Calculations on Li₂Mg₃BiSbTe (P3m1) with GLLB-SC yield a calculated excess of the least direct gap over the band gap in GLLB-SC of 0.17 eV.